Simulation summary

NbWMo₂S₈ [P6̄m2, no. 187]; GFN1-xTB (tight binding); cell volume V (Z = 1) 205.9 Å³
Sr2P2TeS5 [P1]; r2SCAN+rVV10; cell volume V (20 atoms) 510.8 Å³